First-principles data

## RaCaSeTe (R3m)
PET-MAD-S 1.6 (machine-learned potential) results
volume of the unit cell (hexagonal axes, 12 atoms): 434.0 Å³

## Mg3Hf2ZrIr3In3 (Imm2)
HSE06 results
volume of the unit cell: 424.4 Å³
number of atoms in the cell: 24

## RbPrO2 (R-3m)
r²SCAN results
volume of the unit cell (hexagonal axes): 231.4 Å³
number of atoms in the cell: 12
volume per atom: 19.28 Å³

## MgZnS2 (P3m1)
HSE06 results
conventional cell volume: 85.21 Å³
number of formula units Z: 1

## YLaSi2O7 (C2)
r²SCAN results
volume of the unit cell: 302.4 Å³
number of atoms in the cell: 22

## Mg3ZnO4 (Cmmm)
PBE+D3 results
cell volume: 152.1 Å³
number of formula units Z: 2

## HgSnS (P3m1)
PBEsol results
conventional cell volume (3 atoms): 73.96 Å³
volume per atom: 24.65 Å³

## In (I4/mmm)
RPBE results
volume of the conventional unit cell (2 atoms): 56.68 Å³

## FeP (P6_3/mmc)
LDA results
unit cell volume (4 atoms): 45.25 Å³
volume per atom: 11.31 Å³

## MgCd3S3Se (Pmmm)
PBEsol results
unit cell volume: 159.3 Å³
number of formula units Z: 1
volume per atom: 19.92 Å³

## blue gold (AuIn2)
PBEsol+D3(BJ) results
unit-cell volume: 268.3 Å³
number of formula units Z: 4

## CdSe (P4_2/mnm)
Stillinger-Weber (force field) results
unit cell volume: 241.0 Å³
number of formula units Z: 4

## TaWNb2Si4Sb4 (I4mm)
PET-OMat-S (machine-learned potential) results
unit-cell volume: 439.4 Å³
number of atoms in the cell: 24

## trigonal Te
AM05 results
unit cell volume (3 atoms): 100.0 Å³
volume per atom: 33.34 Å³

## NaBiS2 (R3m)
PBEsol results
cell volume (hexagonal axes, 12 atoms): 287.2 Å³
volume per atom: 23.93 Å³

## Sc3ReB7 (Cmcm)
r²SCAN results
conventional cell volume: 453.6 Å³
number of atoms in the cell: 44